Simulation summary

Task: estimate the r²SCAN result for RhNiB (space group F$\bar{4}$3m).
Answer: real relative permittivity (n² − k²) at 633 nm -11 and Im(ε) at 633 nm 18

Q: What does r²SCAN give for GaCaBa (space group C2/m)?
A: The real relative permittivity (n² − k²) at 633 nm is -5.1 and the Im(ε) at 633 nm is 11.